{"formula": "Mg5CdS2Se4", "sg": "P1", "xc": "r²SCAN", "volume of the conventional unit cell (12 atoms) [Å³]": 305.3}
{"formula": "Li₂Mg₇H₈Te₄", "sg": "I-4, #82", "xc": "r²SCAN", "cell volume V [Å³]": 835.0, "number of formula units Z": 2}
{"formula": "Zr₇Zn", "sg": "C2, #5", "xc": "PBEsol", "unit cell volume [Å³]": 340.0, "number of atoms in the cell": 16, "volume per atom [Å³]": 21.25}
{"formula": "MnCoS2", "sg": "P-4m2", "xc": "rev-vdW-DF2", "unit cell volume [Å³]": 64.22, "number of formula units Z": 1}
{"formula": "ScTiFe₄", "sg": "F-43m, #216", "xc": "r²SCAN", "conventional cell volume (Z = 4) [Å³]": 335.3}
{"formula": "Pb4HgS3Se2", "sg": "R3m", "xc": "r²SCAN", "cell volume (hexagonal axes, 30 atoms) [Å³]": 797.0}
{"formula": "Zn₃S₂Se", "sg": "Immm, #71", "xc": "MACE-MPA-0 (machine-learned potential)", "cell volume V (12 atoms) [Å³]": 209.6, "volume per atom [Å³]": 17.47}
{"formula": "ordered In₀.₂₅Al₀.₇₅P", "sg": "P-4m2, #115", "xc": "GFN1-xTB (tight binding)", "cell volume (8 atoms) [Å³]": 181.7}
{"formula": "PbSi₂C₃", "sg": "P6₃mc, #186", "xc": "PET-OMat-S (machine-learned potential)", "unit-cell volume [Å³]": 155.9, "number of formula units Z": 2, "volume per atom [Å³]": 12.99}
{"formula": "Mg₃Cr₄O₆F₆", "sg": "I-43m, #217", "xc": "PBE+U", "conventional cell volume [Å³]": 531.2, "number of formula units Z": 2}
{"formula": "CuInO₂", "sg": "I-42d, #122", "xc": "PET-OMAD-S (machine-learned potential)", "cell volume [Å³]": 217.6, "number of formula units Z": 4}
{"formula": "Mg₃Cd₃Zn₄Sn₂", "sg": "I4/mmm, #139", "xc": "WC", "volume of the unit cell [Å³]": 465.9, "number of atoms in the cell": 24}
{"formula": "ordered CdSe₀.₂₅Te₀.₇₅", "sg": "Pm, #6", "xc": "r²SCAN", "volume of the unit cell [Å³]": 268.7, "number of atoms in the cell": 8}
{"formula": "YCoGe", "sg": "P4/nmm, #129", "xc": "r²SCAN", "unit cell volume (6 atoms) [Å³]": 111.5}
{"formula": "In₂GaAs₃", "sg": "P3m1, #156", "xc": "PBE+D4", "cell volume (6 atoms) [Å³]": 160.7, "volume per atom [Å³]": 26.78}
{"formula": "CsGe₃P₃", "sg": "Pmc2₁, #26", "xc": "PBE", "volume of the conventional unit cell (14 atoms) [Å³]": 412.0}